First-principles data

orthorhombic Sr2Ni2Ir (space group Immm)
functional: r2SCAN meta-GGA
spectral width of the indefinite-permittivity range: 0.11 eV
mean ε2 over 800–2500 nm (interband only, no Drude term): 23

Fr2FeTe2 (space group Ibam)
functional: r2SCAN+rVV10
molecular-field ordering temperature: 721 K
paramagnetic Curie temperature θ_p: 721 K
bandwidth of the spin-wave dispersion: 140 meV

trigonal SrY2S3 (space group P-3m1), initial space group P-3m1, form 2
functional: r2SCAN-L
theoretical bandgap: 0.00 eV

orthorhombic Pr3Os (space group Pnma), 189Os Mössbauer spectroscopy
functional: r2SCAN meta-GGA
isomer shift δ at the Os site referred to the iridium-189 source: -2.15 mm/s

AgAuF6 (space group R-3), electrons
functional: r2SCAN+SOC
remark: The undoped crystal's own electrons and holes change the coefficient by 10 μV/K or more up to 10¹⁸ per cm³ at 600 K and up to 10¹⁹ at 900 K, and the second set's often at heavier doping and lower temperature too. Those values, of which some even have their sign reversed, hang on the gap, and on giving electrons and holes the same relaxation time. r2SCAN usually makes a gap too narrow. HSE06 gives these bands a gap of 1.39 eV
thermopower S with 1e+18 carriers/cm³ at 600 K: -559 uV/K
thermopower S with 1e+19 carriers/cm³ at 600 K: -558 uV/K
thermopower S with 1e+20 carriers/cm³ at 600 K: -363 uV/K
thermopower S with 1e+21 carriers/cm³ at 600 K: -172 uV/K

scheelite ScVO4
functional: PET-MAD-S 1.6 (machine-learned potential)
frequency of the lowest Γ-point optical mode (negative values denote imaginary frequencies): 182.5 cm⁻¹

naldrettite (Pd2Sb)
functional: r2SCAN meta-GGA
bandgap calculated with spin–orbit coupling (SOC): 0.00 eV

monoclinic MnFeSe4 (space group P2/m)
functional: r2SCAN+rVV10
remark: metallic, and in good metals electrons carry most of the heat
B/G: 1.98
compressional wave velocity: 3.34 km/s
speed of sound (transverse waves): 1.83 km/s
average sound velocity: 2.04 km/s
characteristic Debye temperature Θ: 224 K
theoretical minimum κ_L: 0.53 W/mK

tetragonal LiCoAs (space group P4/nmm)
functional: r2SCAN meta-GGA
Im(ε) at 633 nm: 13

orthorhombic W2TiVO8 (space group Pmm2), neutral oxygen vacancy (Vac_{O}) (next to 1 V and 2 W), supercell of 24 atoms
functional: HSEsol
M_tot per cell: 6 Bohr magnetons
largest on-site spin moment: 1.498 Bohr magnetons

Sn(110) on Bi2S3(100)
functional: r2SCAN+rVV10
shortest film–substrate distance: 2.67 Å

monoclinic AgNiF5(010) surface (space group C2/c), terminated by a half-occupied layer of F over 3 F
functional: r2SCAN+U
local magnetic moment of the topmost Ni atoms: 1.70 Bohr magnetons

cubic MnPd7Be8 (space group Pm-3m)
functional: r2SCAN meta-GGA
maximum on-site magnetic moment: 3.41 Bohr magnetons
saturation magnetic polarisation J_s: 0.00 T
magnitude of the spin polarisation P at the Fermi energy: 0.00 %
energy of the lowest non-ferromagnetic order relative to the ferromagnetic state: -196 meV per magnetic atom

MgSc2Se4 spinel(111) surface
functional: r2SCAN+rVV10
surface energy σ: 0.83 J/m²

triclinic KAgReBr3Cl3 (space group P1)
functional: MACE-MPA-0 (machine-learned potential)
remark: doubtful: it relaxed to a cell whose proportions differ from the given one's by over 8%
Voigt–Reuss–Hill shear modulus: 3.88 GPa
VRH Young's modulus: 10.30 GPa
highest phonon frequency at q = 0 for the cell used in the calculation: 302.5 cm⁻¹
mixing energy relative to KAgReCl6 and KAgReBr6 in the P312 structure: -0.582 meV atom⁻¹
Poisson's ratio (Voigt–Reuss–Hill average): 0.329
longitudinal wave velocity of the polycrystalline aggregate: 2.014 km/s

trigonal BaNpMoO6 (space group P312)
functional: r2SCAN meta-GGA
ΔE_hull: 189 meV atom⁻¹
cohesive energy per atom: 6.11 eV per atom
volumetric mass density: 6.22 g/cm³
energy of formation including the spin-orbit interaction: -2.885 eV per atom